DFT results

crystal; system; theory; remark; result
a-Si–N (42.9 at.% Si and 57.1 at.% N); S_N center; HSE06 hybrid DFT; "this method failed its lab check in oxides; a learned potential made the glass"; "σ[ε(0/-1)] over sites, level referenced to the VBM 0.66 eV; σ[ε(+1/-1)] over sites, level referenced to the VBM 0.47 eV"
a-Si0.3333O0.6667; C_Si center; HSE06 hybrid DFT; "this method failed its lab check; a learned potential made the glass; HSE06 spreads holes too much in silica"; "σ[ε(+1/0)] over sites, level referenced to the VBM 0.16 eV; σ[ε(-1/-2)] over sites, level referenced to the VBM 0.67 eV; σ[ε(0/-2)] over sites, level referenced to the VBM 0.31 eV"
a-Al0.4O0.6; La_Al center; HSE06 hybrid DFT; "this method failed its lab check; a learned potential made the glass; often metastable; the carrier often lies away from the defect"; σ[ε(0/-1)] over sites, level referenced to the VBM 0.50 eV
a-Ti0.3333O0.6667; Mo_Ti center; HSE06 hybrid DFT; "this method failed its lab check; a learned potential made the glass"; "σ[ε(+2/+1)] over sites, level referenced to the VBM 0.14 eV; σ[ε(+1/0)] over sites, level referenced to the VBM 0.13 eV; σ[ε(0/-1)] over sites, level referenced to the VBM 0.12 eV"
amorphous In2O3; Pd on In's site; HSE06 hybrid DFT; "this method failed its lab check; a learned potential made the glass; often metastable"; σ[ε(-1/-2)] over sites, level referenced to the VBM 0.32 eV
a-Al0.25Hf0.125O0.625; F_O center; HSE06 hybrid DFT; "this method failed its lab check; a learned potential made the glass"; σ[ε(0/-1)] over sites, level referenced to the VBM 0.60 eV